Formula	Symmetry	Case	Functional	Result
Zn2V4O9	P-1	-	r2SCAN+U	bulk modulus K 203 GPa
CaFe2O4-type SrIn2O4(001)/orthorhombic CaSc2O4(001) heterostructure	-	-	r2SCAN+rVV10 with HSE06 band edges	VBO (film − the substrate) -0.24 eV; CBO (film − the substrate) -1.95 eV
monoclinic LaSbS3	P21/c	-	r2SCAN+rVV10 and r2SCAN	frequency ω of the strongest infrared-active mode 293 1/cm; IR intensity of the most intense mode 345 km/mol; summed IR intensity ΣI_IR 2189 km/mol; highest polar LO phonon frequency 369 1/cm
rhombohedral ordered Mg0.5Hg0.5O	R-3m	antisite Hg on the Mg sublattice	r2SCAN with HSE06 band edges	ε(1+/2+) − E_v 0.45 eV; E_c − ε(1+/2+) 2.76 eV; ε(0/1+) − E_v 1.03 eV; E_c − ε(0/1+) 2.18 eV
Mg2Ir2Zn	Immm	-	DFT-r2SCAN	G-modulus 43.6 GPa; tensile modulus 117 GPa; transverse contraction ratio 0.34; theoretical density 9.80 g/cc; bulk modulus under hydrostatic loading 114 GPa; universal anisotropy index A^U 0.87
orthorhombic Y3ScO6	Cmc21	N on the O site, on the 4a site, fractional coordinates 0, 0.48, 0.83	r2SCAN with HSE06 band edges	300 K emission peak width (FWHM) for capture of a CBM electron by the 0 charge state 0.66 eV
orthorhombic YIr2Al10	Cmcm	-	DFT-r2SCAN	unscreened Drude plasma energy 2.73 eV; lowest unscreened intraband plasma energy over electric-field directions 2.36 eV; first (lowest) plasmon energy 17.39 eV; solar absorptance of an opaque sample 40 %; fraction of daylight transmitted by a 10-nm-thick film 14 %; width of the hyperbolic region 0.00 eV
MnFe3Si4	R3	-	DFT-r2SCAN	G-modulus 115 GPa; tensile modulus 292 GPa